{"compound": "trigonal RhSeF", "space_group": "P3m1", "system": "at a temperature of 600 K", "method": "r2SCAN+rVV10", "median group speed of heat-carrying modes in the direction of poorest heat conduction [km s⁻¹]": 1.2, "median phonon lifetime (heat-carrying modes, minimum-κ direction) [ps]": 16}
{"compound": "cubic zirconium zinc nitride (Zr4Zn2N)", "space_group": "Fd-3m", "method": "r2SCAN meta-GGA", "colour parameter L*": 77, "CIELAB a* (+ red, − green)": 1, "yellowness (b*)": -1, "chroma C*": 2}
{"compound": "CsIrTe2", "space_group": "R-3m", "system": "+2.25% uniaxial strain along [0001], other dimensions held", "method": "r2SCAN+D3(BJ)-ATM", "lowest optical phonon frequency at Γ (imaginary shown as negative) [cm-1]": 47.29}
{"compound": "BaAu2GeSe3S", "space_group": "P1", "system": "at 300 K", "method": "r2SCAN+rVV10", "cubic anharmonicity of the forces at classical thermal amplitudes as a percentage of the harmonic term": 20, "Γ_4ph as a percentage of Γ_total for heat-carrying phonons": 15, "percentage of lattice thermal conductivity from wave-like tunnelling": 8}
{"compound": "orthorhombic lead tin selenide (Pb3SnSe4)", "space_group": "Cmmm", "method": "optB86b-vdW", "heat of formation [eV/atom]": -0.56}
{"compound": "hexagonal lithium strontium phosphide (LiSrP)", "space_group": "P6_3/mmc", "method": "PBEsol, with the gap widened to HSE06's", "optical dielectric constant ε_∞ with the gap opened to match HSE06": 7.1, "static dielectric constant with the band gap corrected to the HSE06 value": 24.0}
{"compound": "orthorhombic intermetallic Co6GaAl5", "space_group": "Cmmm", "system": "(001) in-plane biaxial strain of +1%, no out-of-plane cell relaxation", "method": "SevenNet-0 (machine-learned potential)", "E(ε) − E(0) [meV atom⁻¹]": 2.897, "average in-plane stress (σ_xx + σ_yy)/2 (tensile > 0) [GPa]": 3.924}
{"compound": "rhombohedral CmAlH6", "space_group": "R-3m", "method": "r2SCAN shifted to the HSE06 gap", "photon energy at which the direct absorption coefficient reaches 1 μm⁻¹ [eV]": 3.31, "calculated offset of the absorption onset above the band gap [eV]": 0.29, "photon energy at which the direct absorption coefficient reaches 10 μm⁻¹ [eV]": 3.37, "direct contribution to the absorption coefficient at 589 nm [per μm]": 0.00, "photovoltaic efficiency limit of a 0.5 μm film from direct optical transitions [%]": 2.0}
{"compound": "amorphous Si79B21 oxynitride with 22% N", "method": "r2SCAN+rVV10", "remark": "a learned potential made the glass", "density [g/cm3]": 2.299, "modulus of elasticity [GPa]": 82.229, "avg. CN of cations": 3.748, "bond length (mean) [angstrom]": 1.613, "formation energy per atom [eV/atom]": -2.400}
{"compound": "CaCu2F6", "space_group": "C2/m", "method": "r2SCAN+U", "Bader partial charge averaged over Ca sites [e]": 1.71, "Bader partial charge averaged over Cu sites [e]": 1.44, "Bader partial charge averaged over F sites [e]": -0.77}
{"compound": "tetragonal intermetallic Y4Au5In", "space_group": "P4/mmm", "method": "r2SCAN meta-GGA", "colour parameter L*": 79, "CIELAB a* (+ red, − green)": -2, "yellowness (b*)": 12, "chroma C*": 12}
{"compound": "monoclinic Y6CTe2", "space_group": "P2_1/c", "method": "r2SCAN meta-GGA", "Weiss temperature [K]": 64}
{"compound": "tetragonal Pb2Fe2OS2F2", "space_group": "I4/mmm", "system": "-1% biaxial strain parallel to (001)", "method": "HSE06 hybrid DFT", "remark": "doubtful", "calculated energy gap [eV]": 1.56}
{"compound": "Cmc2_1 barium magnesium fluoride (010) on an Ia-3d YAG(110) substrate", "method": "r2SCAN+rVV10", "separation work [J m⁻²]": 1.35, "shortest interatomic distance across the interface [angstrom]": 1.74}
{"compound": "hexagonal Ta4C2AsP", "space_group": "P-6m2", "method": "r2SCAN meta-GGA", "calculated E_gap with SO coupling [eV]": 0.00}
{"compound": "tetragonal intermetallic BaCaRhIn2", "space_group": "P4/mmm", "method": "r2SCAN meta-GGA", "Ba 5d projected DOS at the Fermi level (states/eV per Ba atom)": 1.37, "Ca 3d projected DOS at the Fermi level (states/eV per Ca atom)": 0.16, "Rh 4d projected DOS at the Fermi level (states/eV per Rh atom)": 0.52, "In 5s projected DOS at the Fermi level (states/eV per In atom)": 0.024, "In 5p projected DOS at the Fermi level (states/eV per In atom)": 0.48}